{"compound": "AuIn3As2Te2", "space_group": "P-4m2", "system": "+6.75% shear strain between [110] and [001]", "method": "DFT-PBEsol", "remark": "without LO-TO splitting", "highest-frequency Γ mode without LO–TO splitting [cm-1]": 207}